{"compound": "Al2CTi6", "space_group": "Fm-3m, No. 225", "method": "r²SCAN", "states at the Fermi level [per eV per atom]": 1.16}
{"compound": "CaIn2LaPd4", "space_group": "P-6m2, No. 187", "method": "r²SCAN", "states at the Fermi level [per eV per atom]": 0.51}
{"compound": "CoSc2Zr", "space_group": "Imm2, No. 44", "method": "r²SCAN", "states at the Fermi level [per eV per atom]": 0.75}
{"compound": "Sb3SiZr2", "space_group": "P-4m2, No. 115", "method": "r²SCAN", "states at the Fermi level [per eV per atom]": 0.27}
{"compound": "FeNiRh2", "space_group": "I-4m2", "method": "r²SCAN", "states at the Fermi level [per eV per atom]": 1.07}
{"compound": "Na2NiO4Rh", "space_group": "P2/m, No. 10", "method": "r²SCAN+U", "states at the Fermi level [per eV per atom]": 0.34}
{"compound": "InNi3Te2", "space_group": "I4/mmm, No. 139", "method": "r²SCAN", "states at the Fermi level [per eV per atom]": 0.46}
{"compound": "Co2Fe3Y", "space_group": "P6/mmm, No. 191", "method": "r²SCAN", "states at the Fermi level [per eV per atom]": 0.57}
{"compound": "Mo5RuV6", "space_group": "Immm, No. 71", "method": "r²SCAN", "states at the Fermi level [per eV per atom]": 0.55}
{"compound": "AsGaPd6", "space_group": "P4/mmm, No. 123", "method": "r²SCAN", "states at the Fermi level [per eV per atom]": 0.36}
{"compound": "MnRh2Te2Se2", "space_group": "C2/m", "method": "r²SCAN", "states at the Fermi level [per eV per atom]": 0.070}
{"compound": "AlIr5V4", "space_group": "P4/mmm, No. 123", "method": "r²SCAN", "states at the Fermi level [per eV per atom]": 0.62}
{"compound": "Ag2Pd9Pt", "space_group": "P4/mmm, No. 123", "method": "r²SCAN", "states at the Fermi level [per eV per atom]": 1.14}
{"compound": "AgMg3Y2", "space_group": "Pmm2, No. 25", "method": "r²SCAN", "states at the Fermi level [per eV per atom]": 0.85}
{"compound": "Ba3O7Ru", "space_group": "P4/mbm, No. 127", "method": "r²SCAN", "states at the Fermi level [per eV per atom]": 0.18}
{"compound": "SbTi3", "space_group": "I4/mcm, No. 140", "method": "r²SCAN", "states at the Fermi level [per eV per atom]": 0.72}
{"compound": "In6Sc5Zr", "space_group": "Immm, No. 71", "method": "r²SCAN", "states at the Fermi level [per eV per atom]": 0.54}
{"compound": "CrNb6Rh", "space_group": "I4/mmm, No. 139", "method": "r²SCAN", "states at the Fermi level [per eV per atom]": 0.69}
{"compound": "Zn2Zr13", "space_group": "P-1, No. 2", "method": "r²SCAN", "states at the Fermi level [per eV per atom]": 0.84}
{"compound": "MgRhRuSn", "space_group": "F-43m, No. 216", "method": "r²SCAN", "states at the Fermi level [per eV per atom]": 0.30}
{"compound": "Au9Ca2Sn", "space_group": "R-3m, No. 166", "method": "r²SCAN", "states at the Fermi level [per eV per atom]": 0.28}
{"compound": "MgSn2SrZn", "space_group": "P4/nmm, No. 129", "method": "r²SCAN", "states at the Fermi level [per eV per atom]": 0.24}
{"compound": "FeMoPt2", "space_group": "I4/mmm, No. 139", "method": "r²SCAN", "states at the Fermi level [per eV per atom]": 0.56}
{"compound": "GaScZn", "space_group": "P-6m2, No. 187", "method": "r²SCAN", "states at the Fermi level [per eV per atom]": 0.56}